Calculated properties

PBE predicts that CuF₃ (R3̄c) has a total magnetic moment of 0.00 μB/formula unit.
r2SCAN+D3(BJ) predicts that V₂TiHfSe₈ (C2/m) (remark: another spin order may be lower) has a net magnetic moment of 2.33 μB per formula unit.
r2SCAN predicts that La4RhAg (C2/c) has a total moment μ_tot of 0.28 μB per formula unit.
LDA gives YCr2O6 (P-31m) a net moment per formula unit of 3.00 μB.
r2SCAN+rVV10 predicts that Pb₂Nb₅Te₂ (I4/mmm) has a total spin moment per formula unit of 0.00 μB.
r2SCAN predicts that TaLi₂O₃ (Cmcm) has a total moment μ_tot of 0.00 μB per formula unit.
r2SCAN gives Cu₃Li (Pm3̄m) a total magnetic moment of 0.00 μB per formula unit.
PBEsol predicts that B2 CoSi has a magnetic moment of 0.53 μB per formula unit.
OFR2 gives Ti2RuFe2IrGa2 (P-4m2) a total magnetic moment of 0.54 μB per formula unit.
r2SCAN+U+rVV10 gives MoLiRb₂Cl₆ (P3̄m1) a total spin moment of 0.00 μB per formula unit.
r2SCAN gives Pd9Pt6Cu17 (Fm-3m) a net moment per formula unit of 0.00 μB.
PBE predicts that NiMn₃P₄ (Pm) has a magnetic moment of 0.00 μB/formula unit.
r2SCAN gives LaCo3B2 (Cmcm) a magnetic moment per formula unit of 2.29 μB.
HSE06 gives PbRh₂Cr (I4/mmm) a magnetic moment of 0.00 μB/formula unit.
HSE06 predicts that MnB₄ (Pnnm) (remark: other calculations of this phase find no net moment) has a total magnetic moment of 0.74 μB/formula unit.
PBE gives Ga₂Fe₆YGe₄ (Cmcm) (remark: another spin order may be lower) a net moment of 9.58 μB/formula unit.
r2SCAN predicts that Mg₅La₄Ba (P4/mmm) has a magnetic moment of 0.13 μB/formula unit.
r2SCAN gives Co3Zn2O8 (P63mc) (remark: other calculations of this phase find no net moment) a total magnetic moment per formula unit of 3.00 μ_B.
r2SCAN+rVV10 gives In₂AgLiS₄ (I4̄) a total spin moment of 0.00 μB per formula unit.
r2SCAN predicts that alpha-BaTiP₂O₈ has a net magnetic moment of 0.00 μB/formula unit.
HSE06 gives Ni₃PtO₆ (R3) a magnetic moment of 0.00 μB/formula unit.
HSE06 gives CuPt₄CoRu₂ (P4/mmm) (remark: another spin order may be lower) a total magnetic moment per formula unit of 8.77 μ_B.
HSE06 predicts that ReCs₂F₂I₄ (I4/mmm) (remark: another spin order may be lower) has a total spin moment of 3.00 μB per formula unit.
HSE06+D3(BJ) predicts that WVS2Se2 (P3m1) (remark: another spin order may be lower) has a total spin moment of 1.00 μB per formula unit.
r2SCAN+rVV10 gives stannite Cu2MnSnS4 (I-42m) (remark: other calculations of this phase find no net moment) a total moment μ_tot of 4.99 μB per formula unit.
r2SCAN predicts that Zr6N (P-31m) has a magnetic moment per formula unit of 0.00 μB.
r2SCAN gives Ti4TaN4 (I4/m) a magnetic moment of 0.00 μB per formula unit.
r2SCAN+U predicts that CuCaP₄O₁₂ (C2/c) has a net moment of 0.00 μB/formula unit.
r2SCAN gives MnCuF₄ (P2₁/c) a net magnetic moment of 4.00 μB per formula unit.
r2SCAN+rVV10 gives In₆NaSb₆ (R3̄m) a total spin moment of 0.00 μB per formula unit.
r2SCAN+rVV10 gives Ag₃GeTe₄ (I4̄2m) a magnetic moment of 0.00 μB per formula unit.
rVV10 predicts that MnZnSi (P4/nmm) (remark: not the ground state) has a total spin moment of 1.57 μB/formula unit.